[r2SCAN] Hf₄N (hafnium nitride) (Pm3̄m, no. 221), (111) slab, top layer N, then 4 Hf: work function = 4.30 eV
[r2SCAN] Ta-Nb compound Ta₂Nb₃ (C2/m, no. 12): mean Bader basin volume (Ta) = 18.9 Å³, mean Bader basin volume (Nb) = 17.4 Å³
[r²SCAN+rVV10] Al₂SnTe (aluminum tin telluride) (I4̄2d, no. 122) (remark: without LO-TO splitting): top optical phonon = 344 cm⁻¹
[r2SCAN] Nb-Rh-Cu compound NbRh₂Cu (P4/mmm, no. 123), neutral vacancy on the Cu sublattice (V_Cu), relative to the pure elements, supercell of 32 atoms: defect formation energy = 1.69 eV
[r2SCAN] La2NiCu3As4 (P-4m2): reflectance (450 nm) = 48 %, reflectance (550 nm) = 52 %, reflectance (633 nm) = 53 %, reflectance (650 nm) = 53 %
[r²SCAN+rVV10] C₃₀H₃₈O₆ (P1̄, no. 2): computed least direct gap = 2.17 eV
[r2SCAN] La-Ru-Zn compound LaRuZn (P6̄2m, no. 189): colour CIELAB (L*) = 84, colour CIELAB (a*) = 1, colour CIELAB (b*) = 4, colour CIELAB (C*) = 5
[r²SCAN+rVV10] CaLa₂Se₄ (calcium lanthanum selenide) (I4̄2d, no. 122), at a temperature of 600 K: lattice thermal conductivity within one 100 nm grain (a) = 0.78 W/(m K), lattice thermal conductivity within one 100 nm grain (b) = 0.78 W/(m K), lattice thermal conductivity within one 100 nm grain (c) = 0.82 W/(m K)
[HSE06] Au₂GeS₃ (Cmc2₁, no. 36): electronic permittivity = 6.22, refractive index = 2.49, birefringence = 0.349, reflectance below the gap = 0.183, electronic polarisability = 21.0 Å³ per formula unit
[r2SCAN] La-Mg-In compound La₅Mg₄In₄ (I4/m, no. 87) (remark: elastically unstable): density = 5.35 g/cm³
[r2SCAN] Ag-Au compound Ag₅Au (Cmmm, no. 65): energy of formation = -0.04 eV per atom
[r2SCAN] ErCd3 (Cmcm): electrons per atom (filled shells, Er 5d) = 2.8, band centre from the Fermi level (filled shells, Er 5d) = -1.72 eV, electrons per atom (filled shells, Cd 4d) = 10, band centre from the Fermi level (filled shells, Cd 4d) = -9.14 eV
[r2SCAN] YVCo3 (Pmmn) (remark: the magnetic order is undecided): net moment = 0.84 μB per atom
[r2SCAN] RbNiC₂N₂Br (I4/mmm, no. 139) (remark: has imaginary modes; without LO-TO splitting): top optical phonon = 2233 cm⁻¹
[r2SCAN] NaH₂AsO₄·H₂O (P2₁2₁2₁, no. 19): quadrupole coupling size (As) = 75.7 MHz, highest NQR line (As) = 41.3 MHz
[PBEsol+SOC] U (uranium) (Im3̄m, no. 229): density of states within about 0.2 eV of the Fermi level = 3.438 states/eV per atom, mean Fermi velocity = 3.034 10⁵ m/s